Simulation summary

crystal; symmetry; method; result
CsMnAs; P4/nmm; r2SCAN+rVV10; "electrons per atom (filled shells, Cs 5p) 5.9; band centre from the valence band top (filled shells, Cs 5p) -9.91 eV; electrons per atom (filled shells, Mn 3d) 5.5; band centre from the valence band top (filled shells, Mn 3d) -2.90 eV; electrons per atom (filled shells, As 4s) 1.7; band centre from the valence band top (filled shells, As 4s) -10.33 eV"
Ti₂InC (titanium indium carbide); R3m; r²SCAN; "electrons per atom (filled shells, C 2p) 3.4; band centre from the Fermi level (filled shells, C 2p) -3.56 eV"
Nb2Pt9Ga; P4/mmm; r²SCAN; "electrons per atom (filled shells, Ga 4p) 2.2; band centre from the Fermi level (filled shells, Ga 4p) -5.22 eV"
Sc₄GaC₂S; P6̄m2; r²SCAN; "electrons per atom (filled shells, C 2p) 3.5; band centre from the Fermi level (filled shells, C 2p) -1.63 eV; electrons per atom (filled shells, S 3p) 4.8; band centre from the Fermi level (filled shells, S 3p) -3.69 eV"
Li₄Ho₃YS₈ (lithium holmium yttrium sulfide); R3̄m; r²SCAN; "electrons per atom (filled shells, Ho 5d) 1.8; electrons per atom (filled shells, Y 4d) 1.8; electrons per atom (filled shells, S 3p) 4.9; band centre from the valence band top (filled shells, S 3p) -1.80 eV"
intermetallic VCu₂; I4/mmm; r²SCAN; "electrons per atom (filled shells, V 3d) 4.0; band centre from the Fermi level (filled shells, V 3d) -1.64 eV; electrons per atom (filled shells, Cu 3d) 9.7; band centre from the Fermi level (filled shells, Cu 3d) -3.29 eV"
CrU2N3; Immm; r²SCAN; "electrons per atom (filled shells, N 2p) 3.8; band centre from the Fermi level (filled shells, N 2p) -4.37 eV"
intermetallic Mg₃MnNi₈; R3m; r²SCAN; "electrons per atom (filled shells, Mn 3d) 5.6; band centre from the Fermi level (filled shells, Mn 3d) -3.15 eV; electrons per atom (filled shells, Ni 3d) 8.9; band centre from the Fermi level (filled shells, Ni 3d) -2.03 eV"
SrMoO₄ (strontium molybdenum oxide); P2₁/c; r²SCAN; "electrons per atom (filled shells, Mo 4d) 3.4; band centre from the valence band top (filled shells, Mo 4d) -3.35 eV; electrons per atom (filled shells, O 2p) 4.8; band centre from the valence band top (filled shells, O 2p) -1.61 eV"
EuAu2In4; Pnma; r²SCAN; "electrons per atom (filled shells, Eu 5d) 1.8; band centre from the Fermi level (filled shells, Eu 5d) -3.09 eV; electrons per atom (filled shells, Eu 4f) 6.9; band centre from the Fermi level (filled shells, Eu 4f) -0.42 eV; electrons per atom (filled shells, Au 5d) 9.5; band centre from the Fermi level (filled shells, Au 5d) -5.16 eV"
C8H13NO3S; P21; r2SCAN+rVV10; "electrons per atom (filled shells, C 2p) 2.7; band centre from the valence band top (filled shells, C 2p) -4.56 eV; electrons per atom (filled shells, H 1s) 0.7; band centre from the valence band top (filled shells, H 1s) -5.35 eV; electrons per atom (filled shells, O 2p) 4.6; band centre from the valence band top (filled shells, O 2p) -3.52 eV"
HgAlSeBr; P3m1; r2SCAN+rVV10; "electrons per atom (filled shells, Hg 5d) 10; band centre from the valence band top (filled shells, Hg 5d) -4.75 eV; electrons per atom (filled shells, Al 3p) 1.6; electrons per atom (filled shells, Se 4p) 4.6; band centre from the valence band top (filled shells, Se 4p) -3.60 eV; electrons per atom (filled shells, Br 4p) 5.4"